Simulation summary

1. CuPt-ordered GaAlAs2 (R3m), As 3d5/2 core level: HSE06 hybrid DFT binding energy from the valence band top 39.83 eV
2. LaSb3O9 (Cmcm), magnesium atom occupying a lanthanum lattice site (MgLa): r²SCAN with HSE06 band edges (remark: further charges may be stable) transition level above valence band (0/-1) 0.97 eV, transition level below conduction band (0/-1) 2.54 eV
3. Zn2SbTi3O8 (R-3m), (10-10) biaxial strain, ε_∥ = +2%, ε_⊥ = 0: r²SCAN+SOC density of states within about 0.4 eV of the Fermi level 0.385 states/eV per atom
4. Ca2InN (Cmcm): r²SCAN with spin–orbit coupling (remark: The undoped crystal's own electrons and holes change the coefficient by 10 μV/K or more up to 10²¹ per cm³ at 300 K, up to 10²¹ at 600 K and up to 10²¹ at 900 K, and the second set's often at heavier doping and lower temperature too. Those values hang on the overlap, and on giving electrons and holes the same relaxation time. r2SCAN can close a real gap. HSE06 gives these bands no gap) undoped Seebeck coefficient (300 K) 12 μV/K, undoped Seebeck coefficient (600 K) 14 μV/K, undoped Seebeck coefficient (900 K) 10 μV/K
5. Tl5V3O12 (C2/c): r²SCAN+U bulk modulus 65 GPa
6. 3R-molybdenum sulfide selenide (R3m), missing selenium atom (VSe): r²SCAN+rVV10 with HSE06 band edges zero phonon line (hole capture at charge -1) 0.76 eV, relaxation energy (hole capture at charge -1) 0.09 eV, mean phonon energy (hole capture at charge -1) 24 meV, lower bound on the Huang Rhys factor (hole capture at charge -1) 3.7, classical barrier to nonradiative capture (hole capture at charge -1) 1.25 eV, emission peak if radiative (hole capture at charge -1) 0.67 eV
7. amorphous 77.3TiO2·12.3Al2O3·10.4La2O3: r²SCAN+rVV10 (remark: a learned potential made the glass) harmonic heat capacity (500 K) 0.697 J/(g K), harmonic heat capacity (600 K) 0.724 J/(g K)
8. Er2Cr2C3 (C2/m): r2SCAN meta-GGA elastic constant (C11) 268 GPa, elastic constant (C12) 95.8 GPa, elastic constant (C13) 108 GPa, elastic constant (C22) 272 GPa, elastic constant (C23) 105 GPa, elastic constant (C33) 301 GPa
9. F-43m CdTe(110) on F-43m ScPdSb(110): r²SCAN+rVV10 with HSE06 band edges valence offset (film less substrate) -1.53 eV, conduction offset (film less substrate) -0.637 eV
10. LuYCr2O8 (F222): HSE06 hybrid DFT calculated band gap 1.91 eV
11. Ni2SSe2 (R-3m): PBEsol+DMFT largest lasting moment of a d shell in the paramagnet 0.117 μB, largest instantaneous moment of a d shell 1.043 μB, mass enhancement of the quasiparticles 1.252
12. VPtS3Se (P3m1): rVV10 elastic constant C13 26.20 GPa, elastic constant C33 34.88 GPa, elastic constant C44 17.12 GPa, largest spin moment on one atom 1.131 μB, Poisson's ratio (Hill average) 0.268